- RbNiMnS3 (space group P21/m, monoclinic): r²SCAN mean Bader charge (Rb) 0.83 e, mean Bader charge (Ni) 0.62 e, mean Bader charge (Mn) 1.34 e, mean Bader charge (S) -0.93 e
- amorphous B0.9P0.1O1.6 in contact with 4H-SiC: r²SCAN with hybrid band edges (remark: a learned potential made the glass; this method failed a lab check: barrier for electrons) electron barrier 3.537 eV
- NpZr2F11 (space group Ibam): r²SCAN+U sizes of spin moments (with spin-orbit coupling, Np) 3.39 μB, net spin moment (with spin-orbit coupling) 3.89 μB per formula unit
- Ag3Ni3TeO8 (space group C2/m, monoclinic): r²SCAN+U electrons per atom (filled shells, Te 5p) 1.2, band centre from the Fermi level (filled shells, Te 5p) -6.78 eV, electrons per atom (filled shells, O 2p) 5.1, band centre from the Fermi level (filled shells, O 2p) -3.89 eV
- Pd6AuIn2 (space group C2/m): PBEsol theoretical band gap 0.0 eV
- SrPt2SbAs (space group P4/nmm): r²SCAN density 10.3 g/cm³
- Ag6(BO4)(SO4) (space group I41/amd, tetragonal): r²SCAN volume 13 Å³/atom
- C16H18AuCl2NO2 (space group P-1, triclinic): r²SCAN+rVV10 mean Bader charge (N) -1.29 e, mean Bader charge (H) 0.06 e, mean Bader charge (Au) 0.70 e, mean Bader charge (C) 0.15 e, mean Bader charge (O) -1.23 e, mean Bader charge (Cl) -0.25 e
- TiAs2O7 (titanium pyroarsenate) (space group C2/c, monoclinic), vanadium incorporated on the Ti sublattice: HSE06 transition level above valence band (+1/0) 1.60 eV, transition level below conduction band (+1/0) 2.98 eV, transition level above valence band (0/-1) 2.98 eV, transition level below conduction band (0/-1) 1.60 eV
- ZrGa2Si (space group P4/mmm, tetragonal), lattice fixed to that of ZrGa2Al: MS-B86bl (remark: doubtful) mean Fermi velocity 6.287 10⁵ m/s
- BeGeN2 (space group I-42d): r²SCAN mean Bader basin volume (Be) 1.6 Å³, mean Bader basin volume (Ge) 8.3 Å³, mean Bader basin volume (N) 13.5 Å³
- Sc5Mg4Ti (space group P4/mmm): r²SCAN daylight through a 10 nm film 32 %, width of hyperbolic range 0.00 eV, mean interband ε2 from 800 to 2500 nm 35
- SrTa3Se6 (space group P63/mcm, hexagonal): r²SCAN+rVV10 resistivity times mean free path along worst axis 93.0 ×10⁻¹⁶ Ω m²
- ScZn2In (space group P4/mmm, tetragonal): PET-OMat-S (machine-learned potential) bulk modulus 69 GPa
- Cd4TeSe3 (space group P-43m, cubic), antisite Te on the Cd sublattice: HSE06 zero phonon line (electron capture at charge +1) 0.78 eV, relaxation energy (electron capture at charge +1) 0.54 eV, mean phonon energy (electron capture at charge +1) 16 meV, lower bound on the Huang Rhys factor (electron capture at charge +1) 32.8, classical barrier to nonradiative capture (electron capture at charge +1) 0.03 eV
- SrMn3O4 (space group P63mc, hexagonal): r²SCAN+U, by a search for non-collinear orders net moment with spins free to turn 0.00 μB per formula unit
- RbGeBr2Cl (space group P4/mmm, tetragonal): r²SCAN+rVV10 electron effective mass 0.19 m_e
- IrGe (space group Pnma, orthorhombic), T = 300 K: r²SCAN (remark: metallic, and in good metals electrons carry most of the heat; the lattice part leaves out scattering by electrons, so may be too high) electronic thermal conductivity by Wiedemann Franz at 300 K 21 W/(m K), lattice thermal conductivity (a) 5.6 W/(m K), lattice thermal conductivity (b) 2.7 W/(m K), lattice thermal conductivity (c) 4.4 W/(m K)
- BaPtSi (space group P213, cubic): r²SCAN with spin–orbit coupling (remark: The undoped crystal's own electrons and holes change the coefficient by 10 μV/K or more up to 10²¹ per cm³ at 300 K, up to 10²¹ at 600 K and up to 10²¹ at 900 K, and the second set's often at heavier doping and lower temperature too. Those values hang on the overlap, and on giving electrons and holes the same relaxation time. HSE06 gives these bands no gap) undoped conductivity over relaxation time (300 K) 110 ×10¹⁸ per Ω m s, undoped conductivity over relaxation time (600 K) 110 ×10¹⁸ per Ω m s, undoped conductivity over relaxation time (900 K) 110 ×10¹⁸ per Ω m s
- CaCr2O4 (calcium chromite) (space group Pmmn, orthorhombic): HSE06 theoretical least direct gap 4.78 eV
- CdSc2O4 (space group Pnma, orthorhombic): HSE06, on the structure from r²SCAN electronic permittivity in HSE06 4.37
- Sc3Rh4Cu (10-11) surface (space group R-3m, rhombohedral), Cu-terminated, with Rh beneath and, on the other side, Rh-terminated, with Sc, Rh, Sc, Rh and Sc beneath: r²SCAN mean surface energy 2.03 J/m², mean tensile surface stress averaged over directions 1.3 N/m
- Ca2MgPt3Al4 (space group P-4m2, tetragonal): r²SCAN elastic constant (C11) 99.5 GPa, elastic constant (C12) 87.8 GPa, elastic constant (C13) 85.7 GPa, elastic constant (C33) 144 GPa, elastic constant (C44) 39.2 GPa, elastic constant (C66) 39.5 GPa
- Co3FeO8 (space group Cc, monoclinic): r²SCAN+U nearest neighbours (Co–O) 1.82 Å, nearest neighbours (Fe–O) 1.87 Å
- BaPt3Cu2 (space group P6/mmm, hexagonal): PBEsol with spin–orbit coupling resistivity rise at 300 K 0.35 % per K, resistivity at 77 K 6.3 μΩ cm, resistivity of 8nm wire along best of three axes at 300 K 59 μΩ cm, current weighted mean free path at 300 K 9.1 nm, Drude lifetime at 300 K 18 fs, electronic thermal conductivity by Wiedemann Franz at 300 K 23 W/(m K)
- In2AlP2As (space group P3m1), +1.6% biaxial strain in the (0001) plane: r²SCAN electron effective mass 0.09 m_e
- Co2IrO6 (110) surface (space group P42/mnm, tetragonal), terminated by O (out of 3 O), with 2 O (out of 3 O) and Co4Ir2O6 beneath, from the bulk band edges: r²SCAN+U surface electron affinity 6.6 eV
- V3Cr2Ni (space group P4/mmm, tetragonal): r²SCAN field gradient Vzz (Cr) 0.66 ×10²¹ V/m², field gradient's asymmetry (Cr) 0.00, quadrupole coupling size (Cr) 2.40 MHz, highest NQR line (Cr) 1.20 MHz, field gradient Vzz (Ni) -1.54 ×10²¹ V/m², field gradient's asymmetry (Ni) 0.00
- CsNbCl6 (caesium hexachloroniobate(V)) (space group R-3, rhombohedral), at 8 gigapascals: HSE06 theoretical smallest direct gap 3.279 eV
- SrLiBi (space group I41md, tetragonal): PET-OMat-S (machine-learned potential) bulk modulus 28 GPa
- La2RhCu3As4 (space group P-4m2, tetragonal): r²SCAN field gradient Vzz (La) 2.01 ×10²¹ V/m², field gradient's asymmetry (La) 0.23, quadrupole coupling size (La) 9.99 MHz, highest NQR line (La) 2.13 MHz, field gradient Vzz (Rh) 1.58 ×10²¹ V/m², field gradient's asymmetry (Rh) 0.00
- Sr6Ge5N2 (001) surface (space group Pmmn, orthorhombic): r²SCAN+rVV10 surface energy 0.9 J/m2